formula & case & method & remark & result \\
\hline
Bi in place of Ge or Si at the interface of NiSi0.5Ge0.5(010) on Si0.5Ge0.5(001) & 1.62×10¹⁴ per cm² & DFT-r2SCAN & an idealized interface; this method failed its lab check & energy relative to the main interface site (in place of Si, in the first atomic layer of Si0.5Ge0.5) 0.31 eV; energy relative to the main interface site (in place of Ge, in the first atomic layer of Si0.5Ge0.5) 0.00 eV; energy relative to the main interface site (in place of Ge, in the interior of NiSi0.5Ge0.5) 1.02 eV \\
C in place of Si at the interface of ScSi(010) on Si(001) & 1.69×10¹⁴ per cm² & DFT-r2SCAN & another sort of site lies lower; a lone dopant may differ; an idealized interface; this method failed its lab check & energy relative to the main interface site (in place of Si, in the interior of Si) 0.57 eV; energy relative to the main interface site (in place of Si, in the seventh atomic layer of Si) 0.54 eV; energy relative to the main interface site (in place of Si, in the third atomic layer of Si) 0.47 eV; energy relative to the main interface site (in place of Si, in the second atomic layer of Si) 0.62 eV; energy relative to the main interface site (in place of Si, in the first atomic layer of Si) 0.00 eV; energy relative to the main interface site (as an interstitial, in the interface) -0.49 eV \\
substitutional N on the As site at the In₀.₂₅Ga₀.₇₅As/GaAs(001) interface & at a coverage of 1.56 × 10¹⁴ atoms cm⁻² & DFT-r2SCAN & - & energy relative to the main interface site (in place of As, in the interior of GaAs) 0.17 eV; energy relative to the main interface site (in place of As, in the eighth atomic layer of GaAs) 0.17 eV; energy relative to the main interface site (in place of As, in the fourth atomic layer of GaAs) 0.17 eV; energy relative to the main interface site (in place of As, in the second atomic layer of GaAs) 0.17 eV; energy relative to the main interface site (in place of As, in the first atomic layer of In0.25Ga0.75As) 0.00 eV; energy relative to the main interface site (in place of As, in the interior of In0.25Ga0.75As) 0.00 eV \\
Ge_Si at the graded SiO₂/Si(110) interface & at a coverage of 1.59 × 10¹⁴ atoms cm⁻² & DFT-r2SCAN & energies inside the oxide are probably several eV too high; an idealized interface; this method failed its lab check & energy relative to the main interface site (in place of Si, in the interior of Si) 0.11 eV; energy relative to the main interface site (in place of Si, in the fifth atomic layer of Si) 0.11 eV; energy relative to the main interface site (in place of Si, in the first atomic layer of Si) 0.71 eV; energy relative to the main interface site (in place of Si, in the second atomic layer of Si) 0.00 eV; energy relative to the main interface site (in place of O, in the interior of SiO2) 2.99 eV; energy relative to the main interface site (in place of Si, in the interior of SiO2) 3.97 eV \\
substitutional S at the SiO₂/Si(001) interface, Si site, abrupt interface model & at a coverage of 1.69 × 10¹⁴ atoms cm⁻² & DFT-r2SCAN & another sort of site lies lower; energies inside the oxide are probably several eV too high; a lone dopant may differ; an idealized interface; this method failed its lab check & energy relative to the main interface site (in place of Si, in the interior of Si) 1.01 eV; energy relative to the main interface site (in place of Si, in the sixth atomic layer of Si) 1.05 eV; energy relative to the main interface site (in place of Si, in the third atomic layer of Si) 1.18 eV; energy relative to the main interface site (in place of Si, in the second atomic layer of Si) 0.00 eV; energy relative to the main interface site (in place of Si, in the first atomic layer of Si) 4.12 eV; energy relative to the main interface site (in place of O, in the interface) -1.30 eV \\
substitutional Bi on the Si site at the C49-TiSi₂(021)/Si(110) interface & at a coverage of 1.19 × 10¹⁴ atoms cm⁻² & DFT-r2SCAN & the contact is strongly strained; an idealized interface; this method failed its lab check & energy relative to the main interface site (in place of Si, in the interior of Si) 1.60 eV; energy relative to the main interface site (in place of Si, in the fifth atomic layer of Si) 1.47 eV; energy relative to the main interface site (in place of Si, in the third atomic layer of Si) 1.15 eV; energy relative to the main interface site (in place of Si, in the first atomic layer of Si) 0.00 eV; energy relative to the main interface site (in place of Si, in the second atomic layer of C49-TiSi2) 0.64 eV; energy relative to the main interface site (in place of Si, in the interior of C49-TiSi2) 2.23 eV \\
Sc in place of Co at the interface of CoSi2(001) on Si(001), with half a plane of Co & 1.69×10¹⁴ per cm² & DFT-r2SCAN & another sort of site lies lower; the contact is strongly strained; a lone dopant may differ; an idealized interface; this method failed its lab check & energy relative to the main interface site (as an interstitial, in the interior of Si) 2.80 eV; energy relative to the main interface site (in place of Co, in the interface) 0.00 eV; energy relative to the main interface site (as an interstitial, in the interface) -0.72 eV; energy relative to the main interface site (in place of Co, in the first atomic layer of CoSi2) 1.17 eV; energy relative to the main interface site (in place of Co, in the interior of CoSi2) 2.65 eV; energy relative to the main interface site (as an interstitial, in the interior of CoSi2) 0.84 eV \\
F_i at the PtSi(001)/Si(001) interface & at a coverage of 0.84 × 10¹⁴ atoms cm⁻² & DFT-r2SCAN & another sort of site lies lower; an idealized interface; this method failed its lab check & energy relative to the main interface site (as an interstitial, in the interior of Si) 2.02 eV; energy relative to the main interface site (as an interstitial, in the interface) 0.00 eV; energy relative to the main interface site (as an interstitial, in the interior of PtSi) 2.81 eV; energy relative to the main interface site (in place of Pt, in the interior of PtSi) 1.65 eV \\
Sb_Si substitutional impurity at the NiSi₂(111)∥Si(111) interface, type-A orientation & at a coverage of 1.95 × 10¹⁴ atoms cm⁻² & DFT-r2SCAN & a nearly equal site gives another shift; a lone dopant may differ; an idealized interface; this method failed its lab check & energy relative to the main interface site (in place of Si, in the interior of NiSi2) 1.34 eV \\